Simulation summary

| crystal | space group | system | functional | formation enthalpy [eV per atom] | lab value |
|---|---|---|---|---|---|
| InLa2O7Sb | Imma, #74 | - | r2SCAN | -2.7 | - |
| CdInS4Y | Imma, #74 | - | r2SCAN | -1.4 | - |
| 2H-CuO2Y | P63/mmc, #194 | - | r2SCANh | -2.6 | - |
| La2TaO4Cl3 | Pmmn | - | r2SCAN | -3.2 | - |
| NaMgInCl6 | P-31c | - | r2SCAN+rVV10 | -1.9 | - |
| Pb5CdS6 | P-3m1 | - | PBEsol | -0.6 | - |
| WCo3Si4 | R3 | - | PBEsol | -0.5 | - |
| C7H6INO4S | P21/c, #14 | - | r2SCAN+rVV10 | -0.3 | - |
| PbSe3SnZn | Imm2, #44 | - | r2SCAN | -0.5 | - |
| cesium metaarsenite | P3121, #152 | - | TPSS | -1.4 | - |
| B4BaRh6 | P6/mmm, #191 | - | r2SCAN | -0.4 | - |
| Al3Be2Li3S10Zn2 | I-42d, #122 | - | r2SCAN | -1.3 | - |
| Y4IrSe3 | Cmmm | - | r2SCAN | -1.8 | - |
| Hf2Pt2S3Se5 | P3m1, #156 | - | r2SCAN+D3(BJ) | -1.1 | - |
| C18H20Cd2N10O12 | P-1, #2 | - | r2SCAN+rVV10 | -0.5 | - |
| Fe2O(SO4)2 | C2/m | - | r2SCAN+U | -1.6 | - |
| Mg3NiO4 | I4/mmm | - | r2SCAN+U+rVV10 | -2.6 | - |
| C4GeSi3 | Cm, #8 | Cm site ordering, fraction of unlike pairs = 33% | r2SCAN | -0.2 | - |
| Cr2N | Pbcn | - | OFR2 | -0.4 | Cr2N (P-31m): formation enthalpy -126 kJ/mol (298 K) |
| BCuHgSe4Zn | I-4, #82 | - | PBEsol | -0.3 | - |
| MnFeZn2 | P4mm | - | r2SCAN | 0.0 | - |
| Pb3Se5Sn3Te | P3m1, #156 | - | PBEsol | -0.5 | - |
| CSiSn2 | P-6m2, #187 | - | PBEsol | 0.7 | - |
| HfMn8Mo3 | P3m1, #156 | - | r2SCAN | 0.0 | - |
| Cr3FeRh6 | P21/m, #11 | - | r2SCAN | -0.1 | - |
| Cs2I4O11 | P1, #1 | - | HSE06 | -0.5 | - |
| CIY | C2/m, #12 | - | optB86b-vdW | -1.0 | - |
| FO3V2 | Cmcm, #63 | - | r2SCAN+U | -2.7 | - |
| V6GaRh | Pm-3 | - | r2SCAN | -0.3 | - |
| KNa2PtO2 | Pnnm | - | r2SCAN | -1.1 | - |
| CsLaO6RbRu | F-43m, #216 | - | PBEsol | -1.8 | - |
| AgCNTe | Pnnm, #58 | - | r2SCAN | 0.3 | - |